Computed values

β-tritin tetranitride by LDA => unit cell volume 227.1 Å³, number of atoms in the cell 14, volume per atom 16.22 Å³
Ga1 Rh5 Sc2 (Pbam) by r2SCAN => conventional cell volume 237.3 Å³, number of formula units Z 2